Computed values

According to r2SCAN meta-GGA, SrCr5Se8 [Cm] has a Sr 4d partial density of states at the Fermi level per eV per Sr atom of 0.080, a Cr 3d partial density of states at the Fermi level per eV per Cr atom of 0.47 and a Se 4p partial density of states at the Fermi level per eV per Se atom of 0.16. At the r2SCAN+rVV10 level, Pm-3m PrMg(100) on C2221 BaNb2O6(021) shows a d_min (film–substrate) of 2.34 Å and an interface dipole potential of -0.44 eV. At the r2SCAN+rVV10 level, C20H12N2O4Pb [P-1, no. 2] shows a N 2p orbital occupancy per atom of 3.5, a VBM-referenced center of mass of the occupied N 2p partial DOS of -4.37 eV, a H 1s orbital occupancy per atom of 0.7, a VBM-referenced center of mass of the occupied H 1s partial DOS of -6.01 eV, a Pb 6s orbital occupancy per atom of 1.9 and a VBM-referenced center of mass of the occupied Pb 6s partial DOS of -5.09 eV. At the r2SCAN+U level, Fe(SeO3)2 [P21/c] shows a mean Bader charge on iron atoms of 2.02 e, a mean Bader charge on selenium atoms of 2.12 e and a mean Bader charge on oxygen atoms of -1.04 e.